Simulation summary

r2SCAN+D4 predicts that MgCdZnS3 (Imm2) has a mean electronic dielectric constant ε_∞ of 4.823 and a directionally averaged long-wavelength refractive index of 2.196.

HLE16 gives Ba2ZnWO6 (I4/mmm) (on the lattice of Sr2ZnWO6) a mean electronic dielectric constant ε_∞ of 4.344, a directionally averaged long-wavelength refractive index of 2.084 and a n_e − n_o of -0.001.

AK13 gives CsNbTeO6 (P312) a mean electronic dielectric constant ε_∞ of 3.152, a directionally averaged long-wavelength refractive index of 1.775 and a n_e − n_o of -0.354.

AK13 predicts that CsLiGeF6 (P312) (on the lattice of RbLiGeF6) has a mean electronic dielectric constant ε_∞ of 1.891, a directionally averaged long-wavelength refractive index of 1.375 and a n_e − n_o of 0.012.

DFT (PBEsol) gives Ba2AuO2I (R-3m) a mean electronic dielectric constant ε_∞ of 4.205, a directionally averaged long-wavelength refractive index of 2.051 and a n_e − n_o of 0.043.

EV93 gives Mg4ZnO5 (I4/m) a mean electronic dielectric constant ε_∞ of 3.383, a directionally averaged long-wavelength refractive index of 1.839 and a n_e − n_o of 0.018.

r2SCAN+D3(BJ) predicts that KNaTiF6 (P312) (+3% biaxial strain in the (10-10) plane) has a mean electronic dielectric constant ε_∞ of 1.935 and a directionally averaged long-wavelength refractive index of 1.391.

DFT (PBEsol) predicts that K2Li2TiTe4 (C222) (remark: doubtful) has a mean electronic dielectric constant ε_∞ of 5.764 and a directionally averaged long-wavelength refractive index of 2.401.

DFT (PBEsol) predicts that Sc3InN4 (Pm-3m) (+1% biaxial strain in the (001) plane) (remark: doubtful) has a mean electronic dielectric constant ε_∞ of 12.58 and a directionally averaged long-wavelength refractive index of 3.546.

DFT (PBEsol) gives Ca4MgS5 (Immm) a mean electronic dielectric constant ε_∞ of 5.315 and a directionally averaged long-wavelength refractive index of 2.305.

r2SCAN meta-GGA gives BeCdSe2 (Pmn21) a mean electronic dielectric constant ε_∞ of 6.147 and a directionally averaged long-wavelength refractive index of 2.479.

r2SCAN+D3(BJ)-ATM gives Fr3Cs3H2F4 (C2/m) a mean electronic dielectric constant ε_∞ of 2.572 and a directionally averaged long-wavelength refractive index of 1.604.

r2SCAN+D3(BJ) predicts that FrCsAgInCl6 (F-43m) has a mean electronic dielectric constant ε_∞ of 3.456, a directionally averaged long-wavelength refractive index of 1.859 and a n_e − n_o of 0.000.

DFT (PBEsol) gives CsBe4P3 (P4/mmm) (-1% uniaxial strain along [100]) (remark: doubtful) a mean electronic dielectric constant ε_∞ of 8.707 and a directionally averaged long-wavelength refractive index of 2.951.

r2SCAN meta-GGA gives Li2PbGeS3Se (Cm) (-1% biaxial strain in the (010) plane) a mean electronic dielectric constant ε_∞ of 7.027 and a directionally averaged long-wavelength refractive index of 2.651.

DFT (PBEsol) predicts that Al3Ga5C2O8 (P1) has a mean electronic dielectric constant ε_∞ of 3.785 and a directionally averaged long-wavelength refractive index of 1.946.